Calculated properties

When Sc4 Se2 Si1 Te1 [P2/m] is calculated with HSE, the calculated band gap with SOC is 0.00 eV.
We ran HSE on a configurationally random alloy of W0.381Mo0.619S2 [P63/mmc] and found that its calculated band gap with SOC is 1.45 eV, its smallest vertical energy gap at the Brillouin-zone points calculated is 2.17 eV, its calculated band gap bowing parameter is 0.19 eV and its band gap bowing with SOC is 0.31 eV.
When Al2 Ga1 Ge2 Pt1 Sc3 [Amm2] is calculated with r²SCAN, the calculated band gap with SOC is 0.00 eV.
We ran r²SCAN+rVV10 on Au1 Ba1 Bi1 Pt1 Sb1 [P21/m] and found that its calculated band gap with SOC is 0.00 eV.
We ran HSE on a configurationally random alloy of Lu1.3Sc0.7Si2O7 [C2/m] and found that its calculated band gap with SOC is 6.53 eV, its calculated band gap bowing parameter is 0.07 eV and its band gap bowing with SOC is 0.20 eV.
When Al1 Hf3 N2 [P63/mmc] is calculated with r²SCAN, the calculated band gap with SOC is 0.00 eV.
We ran r²SCAN on YFeSn3 [Amm2] and found that its calculated band gap with SOC is 0.00 eV.
When Au3 La2 Pd1 Sn2 [P3m1] is calculated with r²SCAN, the calculated band gap with SOC is 0.00 eV.
We ran HSE on a configurationally random alloy of Bi1.792Sb0.208S3 [Pnma] and found that its calculated band gap with SOC is 1.49 eV, its calculated minimum direct energy gap is 2.05 eV, its calculated band gap bowing parameter is 0.69 eV and its band gap bowing with SOC is 0.83 eV.
We ran r²SCAN+rVV10 on Bi2 Te1 [P-3m1] and found that its calculated band gap with SOC is 0.00 eV.
We ran r²SCAN+rVV10 on Ga1 Sb1 Sn2 [I-42d] and found that its calculated band gap with SOC is 0.00 eV.
We ran r²SCAN on MnFe4Pt15 [P4/mmm] and found that its calculated band gap with SOC is 0.00 eV.
We ran r²SCAN on Ir1 Mg1 Si1 Zn1 [P63mc] and found that its calculated band gap with SOC is 0.00 eV.
When a configurationally random alloy of Zn0.875Mg0.125GeAs2 [I-42d] is calculated with HSE, the calculated band gap with SOC is 0.98 eV and the calculated band gap bowing parameter is 0.43 eV.
We ran r²SCAN on Ni2 Pt1 Sc4 [R-3m] and found that its calculated band gap with SOC is 0.00 eV.
When Zr2GeSiTe2 [P-4m2] is calculated with HSE, the calculated band gap with SOC is 0.00 eV.